Crystal	Symmetry	Functional	Result
TiAu2Zn	Fm-3m, No. 225	r²SCAN	conventional cell volume 259.3 Å³; number of atoms in the cell 16
In3VO6	Ia-3, No. 206	r2SCAN+U	unit-cell volume 995.2 Å³; number of formula units Z 8
PtNiGeSi	Pmc2_1, No. 26	GGA-PBE	unit cell volume 116.7 Å³; number of formula units Z 2
Ag2MgGeTeS3	Cc, No. 9	PET-MAD-S 1.6+D3(BJ) (machine-learned potential)	unit-cell volume 758.4 Å³; number of formula units Z 4
GeSi2O2	C2, No. 5	r²SCAN	volume of the conventional unit cell (140 atoms) 2386 Å³
ordered In0.5Ga0.5AlSe3	P1, No. 1	GGA-PBEsol	unit cell volume (10 atoms) 255.7 Å³
CaGaAl2	Pnma, No. 62	PET-OMAD-S (machine-learned potential)	conventional cell volume 339.8 Å³; number of atoms in the cell 16
Pt3PdSi4	Pm, No. 6	GGA-PBE	cell volume V (8 atoms) 122.4 Å³
HfNbSi4	Amm2, No. 38	PET-MAD-S 1.6 (machine-learned potential)	unit cell volume 185.1 Å³; number of atoms in the cell 12
Co2ZrSi2	Fmmm, No. 69	DFT-LDA	cell volume V 256.5 Å³; number of atoms in the cell 20
Hf2ZrSe3Te3	Cm, No. 8	PBE+D3(BJ)	cell volume 481.1 Å³; number of atoms in the cell 18
Ba6GeO8	Fm-3m, No. 225	r²SCAN	cell volume V 1210 Å³; number of atoms in the cell 60